Simulation summary

Crystal	Space group	System	Method	Remark	Result	lab value
Ag$_2$Br$_2$CdCl$_2$	Pmn2$_1$, #31	-	HSE06 hybrid DFT	-	computed min. direct gap 2.91 eV; computed E$_g$^SOC 2.86 eV	-
EuHO$_5$S	P2$_1$/c, #14	-	r2SCAN meta-GGA	-	ΔE$_{hull}$ 0.0 meV atom⁻¹; atomization energy per atom 4.77 eV atom⁻¹; D$_{calc}$ 4.92 g cm⁻³	-
CaZrSe3	Pnma	-	r²SCAN+rVV10	-	absolute value of the nuclear quadrupole coupling constant of zirconium 15.0 MHz; highest nuclear quadrupole resonance frequency of zirconium 4.03 MHz	-
CuPdRh$_6$	C2/m, #12	-	r2SCAN meta-GGA	-	average DOS within approximately ±0.4 eV of the Fermi level 1.290 states/eV per atom	-
L12 Al$_3$Li (111)	-	top layer Al3Li, then Al3Li	r2SCAN meta-GGA	-	workfunction 4.0 eV	-
Sr2Ag3Zn4Ga	P-4m2	-	r2SCAN meta-GGA	-	ω$_p$ 4.91 eV; Fermi velocity v$_F$ (rms) 6.52 ×10⁵ m/s; ρ$_0$ × λ 14.7 ×10⁻¹⁶ Ω m²; lowest plasma frequency ω$_p$ 3.96 eV; highest plasma frequency ω$_p$ in any direction 5.32 eV; product of resistivity and electron mean free path along the most favourable axis 12.2 ×10⁻¹⁶ Ω m²	-
IrN2	P21/c	-1.5% uniaxial strain along [100]	HSE06 hybrid DFT	-	softest optical mode frequency at q = 0 (negative if unstable) 185.5 cm⁻¹	-
AuSn$_2$SrZn	I$\bar{4}$m2, #119	-	r2SCAN meta-GGA	-	Re ε$_r$ at 633 nm wavelength 7.3; imaginary dielectric function ε$_2$(633 nm) 19	-
F$_4$NaO$_2$Re	P$\bar{4}$2$_1$m, #113	-	r²SCAN+rVV10	-	shortest Re–O bond length 1.68 Å; shortest Re–F bond length 1.87 Å; shortest Na–F bond length 2.24 Å	-
O$_6$PbTa$_2$	Pnma, #62	-	r2SCAN meta-GGA	-	D$_{calc}$ 9.15 g cm⁻³; ΔE vs. competing phases 0 meV atom⁻¹; atomization energy per atom 6.74 eV atom⁻¹	-
La2Co2Sn	C2/c	-	r2SCAN meta-GGA	-	worst-axis resistivity scaling figure of merit ρ$_0$ × λ 60.5 ×10⁻¹⁶ Ω m²	-
Cu$_4$Ga$_4$Pd	I4/mmm, #139	-	r2SCAN meta-GGA	-	volume 13 Å³ per atom	-
Ag$_5$Au$_2$Pd$_5$	C2/m, #12	-	r2SCAN meta-GGA	-	elastic stiffness C11 175 GPa; elastic stiffness C12 127 GPa; elastic stiffness C13 129 GPa; elastic stiffness C22 179 GPa; elastic stiffness C23 122 GPa; elastic stiffness C33 177 GPa	-
Cr$_2$S$_8$TlV$_3$	Cm, #8	-	r2SCAN meta-GGA	-	m*$_h$,b 1.5 m_0; hole mass m$_h$ at 27 degrees from [101] 1.5 m_0; hole mass m$_h$ at 11 degrees from [10$\bar{1}$] 2.2 m_0	-
cubic LaAlO$_3$(110) on top of tetragonal PbTiO$_3$(100)	-	-	r²SCAN+rVV10	-	work per unit area to separate the interface into two free surfaces 2.23 J m-2; shortest interfacial contact distance 1.82 Å; interfacial dipole shift 0.298 eV	-
Ba$_2$Ca$_2$FSb$_2$	I4/mmm, #139	-	r²SCAN+rVV10	-	interband part of Im ε(ω) at a photon energy of 3 eV 8.6; interband part of Im ε(ω) at a photon energy of 5 eV 7.2	-
C$_{12}$H$_8$F$_3$N$_3$O	P$\bar{1}$, #2	-	r²SCAN+rVV10	-	ΔE$_{hull}$ 288 meV atom⁻¹; atomization energy per atom 5.19 eV atom⁻¹; D$_{calc}$ 1.73 g cm⁻³	-
GdLaO$_3$	P2/c, #13	-	HSE06 hybrid DFT	-	conduction-band effective mass 1.01 m_0	-
Ho2AuZn16	R3m	-	r2SCAN meta-GGA	-	G 56 GPa; Young's modulus E 141 GPa	-
AsCoGeRu$_3$V$_2$	Pmm2, #25	-	DFT (PBEsol)	-	D$_{calc}$ 9.80 g cm⁻³; ΔE vs. competing phases 151 meV atom⁻¹; total DOS at the Fermi energy 0.59 per eV per atom	-
AcF$_8$H$_2$Hg	P$\bar{1}$, #2	-	r²SCAN shifted to the HSE06 gap	-	computed absorption onset energy minus bandgap 0.12 eV; direct absorption edge (α = 10 μm⁻¹) 2.18 eV; optical absorption coefficient for vertical transitions at a wavelength of 589 nm 0.00 per μm; limiting efficiency of a 0.5-micrometre-thick solar cell based on the direct absorption spectrum 16.6 %	-
SrScNi10	Pmmm	-	r²SCAN + SOC	-	m$_{orb}$(Sc) for M ∥ b -0.003 μ_B	-
Ca$_2$PtSn	P2$_1$/m, #11	-	r2SCAN meta-GGA	-	spectral width of the hyperbolic regime 0.00 eV; mean ε2 over 800–2500 nm (interband only, no Drude term) 25	-
Mo$_3$Ti$_5$	Pmm2, #25	point defect $\mathrm{Mo_{Ti}}^{0}$ (site 4 of 4), 32-atom supercell	r²SCAN+SOC	-	average DOS within approximately ±0.4 eV of the Fermi level 1.325 states/eV per atom	-
rock-salt ZrC	Fm-3m	-	r2SCAN meta-GGA	-	bulk modulus B$_0$ 231 GPa	bulk modulus = 220 GPa (single crystal, 298 K)
ordered Cs$_2$MgPbAs$_{1.5}$P$_{0.5}$	Fmm2, #42	same cell size and shape as Cs$_4$Mg$_2$Cd$_2$As$_3$P	PET-MAD-S 1.6 (machine-learned potential)	-	softest optical mode frequency at q = 0 (negative if unstable) 21.65 cm⁻¹	-
B$_4$Mg	Pnma, #62	(001) in-plane biaxial strain of +1.2%	DFT (PBEsol)	doubtful: the gap is so narrow that the bands may be inverted	conduction-band effective mass 0.45 m_0	-
Br$_3$NbO	P$\bar{4}$2$_1$m, #113	temperature: 300 K	r²SCAN+rVV10	-	intragrain lattice thermal conductivity along a for a grain size of 100 nm 0.37 W m⁻¹ K⁻¹; b-axis κ$_{ph}$ within one 100 nm crystallite 0.37 W m⁻¹ K⁻¹; intragrain lattice thermal conductivity along c for a grain size of 100 nm 4.9 W m⁻¹ K⁻¹	-
F$_6$GaNb	R$\bar{3}$, #148	-	r2SCAN meta-GGA	-	shortest Nb–F bond length 1.91 Å; shortest Ga–F bond length 2.60 Å	-
MnInCr2O6	P1	-	r²SCAN+U	-	average on-site plus induced spin moment μ$_s$ per Mn 4 μ_B	-
NiZn$_3$	I4/mmm, #139	-	r2SCAN meta-GGA	-	D$_{calc}$ 8.42 g cm⁻³; ΔE vs. competing phases 33 meV atom⁻¹; atomization energy per atom 2.44 eV atom⁻¹; total DOS at the Fermi energy 0.26 per eV per atom	-
Fe$_2$O$_7$V$_2$	C2/m, #12	-	r²SCAN+U shifted to the HSE06 gap	-	589 nm refractive index along an indicatrix axis inclined at 35° to a 2.31; RI at 589 nm (along b) 2.47; n (λ = 589 nm, E at 24° to c) 2.53	-